tetragonal Cr3Si4 (I4/mmm)
functional: r2SCAN
mean atomic volume: 12 Å³/atom

trigonal In3Ag2Co2Sb3 (P3m1)
functional: AM05
mean atomic volume: 21 Å³/atom

monoclinic La5Nb2O12 (C2/m)
functional: r2SCAN+D3(BJ)
mean atomic volume: 15 Å³/atom

tetragonal Be8CoIrAl2 (P-4m2), -1% strain applied along the [100] axis
functional: PBEsol
mean atomic volume: 9 Å³/atom

monoclinic Cs2K3NpS6 (C2/m)
functional: r2SCAN+rVV10
mean atomic volume: 32 Å³/atom

monoclinic K2PdV2O7 (C2/c)
functional: r2SCAN+rVV10
mean atomic volume: 15 Å³/atom

Sn6SiC (P3m1)
functional: r2SCAN+rVV10
mean atomic volume: 28 Å³/atom

trigonal SnGe12Si3 (P3m1)
functional: BEEF-vdW
mean atomic volume: 24 Å³/atom

tetragonal Sr5Rh2Ag (I4/mcm)
functional: r2SCAN
mean atomic volume: 32 Å³/atom

monoclinic Na2NpSbSe4 (P2/m)
functional: r2SCAN+rVV10
mean atomic volume: 26 Å³/atom

hexagonal Ga3Al2N5 (P-6m2)
functional: r2SCAN
mean atomic volume: 12 Å³/atom

monoclinic Sn3Te3Se (P21/m)
functional: r2SCAN+rVV10
mean atomic volume: 31 Å³/atom